Simulation summary

Pd8Si2P (C2/m) by DFT-r2SCAN => bare conduction-electron plasma energy E_p 4.59 eV, lowest bare plasma energy over all polarisations 3.52 eV, position of the lowest plasmon resonance 17.35 eV, absorptance averaged over the solar spectrum in the opaque limit 43 %, daylight transmittance of a 10 nm film 24 %, spectral width of the hyperbolic regime 0.00 eV
YSc2Ir (Pnma) by DFT-r2SCAN => Y 4d PDOS per atom integrated over occupied states 2.2, yttrium 4d band centre (filled states only, Fermi level at zero) -1.78 eV, Sc 3d PDOS per atom integrated over occupied states 1.7, scandium 3d band centre (filled states only, Fermi level at zero) -1.71 eV, Ir 5d PDOS per atom integrated over occupied states 8.1, iridium 5d band centre (filled states only, Fermi level at zero) -3.05 eV
Y4TiO4Se4 (C2/m) by r²SCAN with spin–orbit coupling (remark: The undoped crystal's own electrons and holes change the coefficient by 10 μV/K or more up to 10¹⁸ per cm³ at 600 K and up to 10²⁰ at 900 K, and the second set's often at heavier doping and lower temperature too. Those values, of which some even have their sign reversed, hang on the gap, and on giving electrons and holes the same relaxation time. r2SCAN usually makes a gap too narrow. HSE06 gives these bands a gap of 1.18 eV) => S (undoped, τ ∝ 1/DOS, 600 K) -362 uV/K, S (undoped, τ ∝ 1/DOS, 900 K) -333 uV/K
Ti-Nb-Ir compound TiNbIr2 (P4/mmm), (001) face, top layer half a plane of Ti, then Ir by DFT-r2SCAN => perpendicular relaxation of the outermost titanium atoms away from the slab's central plane -0.32 Å
B2 PdCu (Pm-3m), -1.5% biaxial strain in the (111) plane by DFT (LDA) => electronic density of states near the Fermi level (within about 0.2 eV) 0.930 states/eV per atom, average electron speed at the Fermi level 3.233 10⁵ m/s, energy relative to the unstrained structure 6.948 meV/atom, mean in-plane stress (negative in compression) -5.915 GPa
Ba-Sr-Rh-Ga compound BaSrRhGa (R3m) by r²SCAN+rVV10 => Ga 4p PDOS per atom integrated over occupied states 2.4, gallium 4p band centre (filled states only, Fermi level at zero) -2.41 eV
V-Ga-Sn compound V4GaSn (P4/mmm) by DFT-r2SCAN => d ln μ/d ln V of the magnetic moment μ 3.13, B 115 GPa
barium magnesium sulfide Ba2MgS3 (Pnma) by r²SCAN+rVV10 => ΔE(VB1–VB2) 0.00 eV